Simulation summary

| Crystal | Symmetry | Theory | Result |
|---|---|---|---|
| Ti$_3$Ni$_4$In | P4/mmm | r²SCAN | energy above hull 94 meV/atom; cohesive energy 4.73 eV/atom; states at Fermi level 0.94 per eV per atom; unenhanced Sommerfeld coefficient 17.68 mJ/(mol K²); density 7.43 g/cm³ |
| Sr$_3$Pd$_3$Zn$_2$ | Cmcm | r²SCAN | energy above hull 20 meV/atom; cohesive energy 3.15 eV/atom; states at Fermi level 0.40 per eV per atom; unenhanced Sommerfeld coefficient 7.60 mJ/(mol K²); density 6.25 g/cm³ |
| La2CuPdO6 | P21/c | r²SCAN | energy above hull 0.0 meV/atom; cohesive energy 5.52 eV/atom; states at Fermi level 0.21 per eV per atom; unenhanced Sommerfeld coefficient 5.0 mJ/(mol K²); density 7.34 g/cm³ |
| La$_3$NiPt$_3$ | Imm2 | r²SCAN | energy above hull 66 meV/atom; cohesive energy 5.81 eV/atom; states at Fermi level 0.74 per eV per atom; unenhanced Sommerfeld coefficient 12.25 mJ/(mol K²); density 10.68 g/cm³; formation energy with spin-orbit coupling -1.003 eV/atom |
| La5As4O | I4 | r²SCAN+rVV10 | energy above hull 85 meV/atom; cohesive energy 5.63 eV/atom; states at Fermi level 0.24 per eV per atom; unenhanced Sommerfeld coefficient 5.7 mJ/(mol K²); density 6.13 g/cm³ |
| Ag5Au5Sn2 | C2/m | r²SCAN | energy above hull 52 meV/atom; cohesive energy 3.20 eV/atom; states at Fermi level 0.29 per eV per atom; unenhanced Sommerfeld coefficient 8.2 mJ/(mol K²); density 13.27 g/cm³; formation energy with spin-orbit coupling -0.033 eV/atom |
| K2BP2O8 | I-42d | r²SCAN | energy above hull 60 meV/atom; cohesive energy 5.20 eV/atom; states at Fermi level 0.74 per eV per atom; unenhanced Sommerfeld coefficient 22.8 mJ/(mol K²); density 2.43 g/cm³ |
| BaAg2BiSb | P4/nmm | r²SCAN+rVV10 | energy above hull 0.0 meV/atom; cohesive energy 3.34 eV/atom; states at Fermi level 0.27 per eV per atom; unenhanced Sommerfeld coefficient 3.20 mJ/(mol K²); density 8.19 g/cm³; formation energy with spin-orbit coupling -0.546 eV/atom |
| Ca$_2$CuAu$_4$Al$_3$ | P$\bar{4}$m2 | r²SCAN | energy above hull 61 meV/atom; cohesive energy 3.85 eV/atom; states at Fermi level 0.44 per eV per atom; unenhanced Sommerfeld coefficient 10.4 mJ/(mol K²); density 8.45 g/cm³; formation energy with spin-orbit coupling -0.619 eV/atom |
| FeCr$_4$F$_{12}$ | Immm | r²SCAN+U | energy above hull 96 meV/atom; states at Fermi level 0.20 per eV per atom; unenhanced Sommerfeld coefficient 8.0 mJ/(mol K²); density 3.65 g/cm³ |
| V$_2$MoCr | P4/mmm | r²SCAN | energy above hull 43 meV/atom; cohesive energy 4.65 eV/atom; states at Fermi level 0.73 per eV per atom; unenhanced Sommerfeld coefficient 6.92 mJ/(mol K²); density 7.63 g/cm³ |
| FeNiAu | Imm2 | r²SCAN | energy above hull 84 meV/atom; cohesive energy 4.23 eV/atom; states at Fermi level 0.52 per eV per atom; unenhanced Sommerfeld coefficient 3.66 mJ/(mol K²); density 12.78 g/cm³; formation energy with spin-orbit coupling -0.002 eV/atom |
| Mn$_4$Co$_3$ | R$\bar{3}$ | r²SCAN | energy above hull 49 meV/atom; cohesive energy 4.03 eV/atom; states at Fermi level 0.56 per eV per atom; unenhanced Sommerfeld coefficient 9.31 mJ/(mol K²); density 7.91 g/cm³ |
| SrMgAg$_4$Zn$_2$ | R$\bar{3}$m | r²SCAN | energy above hull 97 meV/atom; cohesive energy 2.36 eV/atom; states at Fermi level 0.40 per eV per atom; unenhanced Sommerfeld coefficient 7.52 mJ/(mol K²); density 6.88 g/cm³ |
| Hf$_6$CrRu$_5$ | Immm | r²SCAN | energy above hull 39 meV/atom; cohesive energy 6.78 eV/atom; states at Fermi level 0.39 per eV per atom; unenhanced Sommerfeld coefficient 11.0 mJ/(mol K²); density 13.33 g/cm³; formation energy with spin-orbit coupling -0.692 eV/atom |
| Sc$_6$Pt$_5$Al | P2/m | r²SCAN | energy above hull 49 meV/atom; cohesive energy 5.86 eV/atom; states at Fermi level 0.59 per eV per atom; unenhanced Sommerfeld coefficient 16.7 mJ/(mol K²); density 9.76 g/cm³; formation energy with spin-orbit coupling -1.163 eV/atom |
| Cu7Ag | P4/mmm | r²SCAN | energy above hull 58 meV/atom; cohesive energy 3.71 eV/atom; states at Fermi level 0.30 per eV per atom; unenhanced Sommerfeld coefficient 5.60 mJ/(mol K²); density 9.40 g/cm³ |
| Sc5Cu2Ga5 | C2/m | r²SCAN | energy above hull 32 meV/atom; cohesive energy 4.10 eV/atom; states at Fermi level 0.42 per eV per atom; unenhanced Sommerfeld coefficient 12.0 mJ/(mol K²); density 5.45 g/cm³ |
| CaIr$_6$In$_6$ | Immm | r²SCAN | energy above hull 65 meV/atom; cohesive energy 4.81 eV/atom; states at Fermi level 0.73 per eV per atom; unenhanced Sommerfeld coefficient 22.4 mJ/(mol K²); density 12.96 g/cm³; formation energy with spin-orbit coupling -0.259 eV/atom |
| Na$_3$Eu$_3$GaSb$_4$ | P6$_3$mc | r²SCAN+rVV10 | energy above hull 0.0 meV/atom; cohesive energy 3.13 eV/atom; states at Fermi level 0.10 per eV per atom; unenhanced Sommerfeld coefficient 2.8 mJ/(mol K²); density 5.31 g/cm³; formation energy with spin-orbit coupling -0.875 eV/atom |
| Ti$_6$NbRh$_5$ | Immm | r²SCAN | energy above hull 0.0 meV/atom; cohesive energy 5.87 eV/atom; states at Fermi level 0.59 per eV per atom; unenhanced Sommerfeld coefficient 16.8 mJ/(mol K²); density 8.27 g/cm³ |
| AlGeTe$_3$ | Cmc2$_1$ | r²SCAN+rVV10 | energy above hull 76 meV/atom; cohesive energy 3.28 eV/atom; states at Fermi level 0.47 per eV per atom; unenhanced Sommerfeld coefficient 5.60 mJ/(mol K²); density 5.33 g/cm³; formation energy with spin-orbit coupling -0.217 eV/atom |
| Ca3Ag2Zn9 | Immm | r²SCAN | energy above hull 9 meV/atom; cohesive energy 2.07 eV/atom; states at Fermi level 0.36 per eV per atom; unenhanced Sommerfeld coefficient 12.0 mJ/(mol K²); density 5.92 g/cm³ |
| NiCu$_3$Zn$_2$ | C2/m | r²SCAN | energy above hull 39 meV/atom; cohesive energy 3.31 eV/atom; states at Fermi level 0.28 per eV per atom; unenhanced Sommerfeld coefficient 3.90 mJ/(mol K²); density 8.88 g/cm³ |